According to DFT-PBEsol, Au2 Cs2 Hf1 Se4 (C222) has a volume of the unit cell (18 atoms) of 534.0 Å³. At the DFT-PBE level, Ag2 In1 Sn1 (P-6m2) shows a volume of the unit cell (Z = 1) of 88.65 Å³ and a volume per atom of 22.16 Å³. At the DFT-r2SCAN level, Co1 N1 Pd1 (P4/mmm) shows a volume of the unit cell (3 atoms) of 31.92 Å³. At the DFT-r2SCAN level, Ni3 Pt1 (R-3m) shows a volume of the unit cell (hexagonal axes, 36 atoms) of 429.1 Å³. At the DFT-PBEsol level, La2MgZnN (P4/mmm) shows a unit cell volume (5 atoms) of 109.5 Å³. At the r2SCAN+rVV10 level, Ba3Sn2 (P43212) shows a volume of the conventional unit cell (20 atoms) of 786.2 Å³. At the MACE-MPA-0+D3(BJ) (machine-learned potential) level, K1 S3 (C2) shows a conventional cell volume (16 atoms) of 447.4 Å³. According to DFT-PBEsol, SrHfO3 (P4/mbm) has a unit-cell volume (10 atoms) of 134.8 Å³.